Computed values

At the r²SCAN level, Co$_{2}$NiPt$_{4}$Cu$_{2}$ (P$\bar{3}$m1, #164) shows a magnetic moment of 0.00 μB per formula unit.
According to HSE, CoMoN2 (P63mc) (remark: another spin order may be lower) has a magnetic moment of 2.86 μB/formula unit.
According to r²SCAN, MgMn4Be10As10 (C2/m) has a total spin moment per formula unit of 0.00 μB.
According to r²SCAN, CdSeO$_{4}$ (I4$_{1}$/a, #88) has a total spin moment of 0.00 μB per formula unit.
According to r²SCAN, Pt$_{8}$B (Fm$\bar{3}$m, #225) has a total magnetization of 0.00 μB per formula unit.
According to r²SCAN, Nb$_{5}$Ni$_{4}$P$_{4}$ (I4/m, #87) has a total magnetic moment of 0.00 μB/formula unit.
According to r²SCAN, rock-salt AgO has a total magnetization of 0.00 μB per formula unit.
According to r2SCAN+rVV10, CaSn$_{4}$Te$_{5}$ (R$\bar{3}$m, #166) has a magnetic moment of 0.00 μB/formula unit.
At the r²SCAN level, Ti2Nb3N6 (P63/mcm) shows a total magnetic moment of 0.00 μB/formula unit.
According to r2SCAN+rVV10, SrPb$_{2}$Bi (P4/mmm, #123) has a net magnetic moment of 0.00 μB/formula unit.
According to r²SCAN, Zr(SeO$_{3}$)$_{2}$ (P2$_{1}$/c, #14) has a total magnetic moment of 0.00 μB per formula unit.
According to r²SCAN, EuAl$_{2}$H$_{8}$ (P$\bar{1}$, #2) has a magnetic moment per formula unit of 7.00 μB.
At the DFT-LDA level, CrI$_{2}$ (P2$_{1}$, #4) shows a net magnetisation per formula unit of 0.00 μ_B.
At the r²SCAN level, Ti$_{15}$CrAl$_{16}$ (P4/mmm, #123) shows a total spin moment per formula unit of 0.65 μB.
According to r2SCAN+U, NaNpI$_{6}$ (R$\bar{3}$, #148) has a net magnetisation per formula unit of 0.00 μ_B.
According to r²SCAN, MnGeO$_{4}$ (P2/c, #13) has a net moment of 0.00 μB/formula unit.